First-principles data

compound  space group  method  remark  result
BaGaLa  Cmcm  PBE  -  net moment per formula unit 0.00 μB
ZrFe5Pt4  P4/m  r2SCAN  -  total magnetic moment per formula unit 15.65 μB
Cu2Se3Tl2  I4/mmm  r2SCAN  -  magnetic moment per formula unit 0.00 μB
Al3CrGe2La3  P-62m  r2SCAN+rVV10  other calculations of this phase find no net moment  magnetic moment per formula unit 2.84 μB
CuGa5Se8  P-42m  r2SCAN+rVV10  -  total spin moment per formula unit 0.00 μB
Cu2MnSiO4  I-42m  r2SCAN+U  the magnetic order is undecided  magnetic moment 5.00 μB per formula unit
CoCrMn2  Fm-3m  PBEsol+SOC  doubtful  net magnetic moment 4.91 μB per formula unit
iron(III) metaphosphate  Cc  r2SCAN+U  -  net magnetic moment 0.00 μB/formula unit
In2O6Ru  P2_12_12_1  HSE06  -  magnetic moment per formula unit 0.00 μB
Fe2Ni5Pd  Pmmm  LDA  another spin order may be lower  magnetic moment 9.21 μB per formula unit
Fe4IrRhSi2  P-4m2  r2SCAN  another spin order may be lower  total magnetic moment per formula unit 10.26 μB
Hf6Zr8N19  C2/m  r2SCAN  -  total spin moment per formula unit 0.00 μB
Ba3FeSb2O6  P-3m1  r2SCAN  not the ground state  magnetic moment 4.14 μB/formula unit
Cu2MgSiS4  Pmn21  r2SCAN  -  magnetic moment 0.00 μB/formula unit
Ge2Ni6Tm3  Im-3m  r2SCAN  4f moments left out  total magnetic moment 0.00 μB/formula unit
grossular garnet Al2Ca3O12Si3  -  r2SCAN  -  magnetic moment 0.00 μB per formula unit